DFT results

Q: What does PET-OMat-S (machine-learned potential) give for In7PAs6 in R3?
A: The unit cell volume (hexagonal axes, Z = 3) is 1225 Å³.

Task: estimate the r2SCAN result for CsPd4TeSe in Amm2.
Answer: unit-cell volume (Z = 2) 335.0 Å³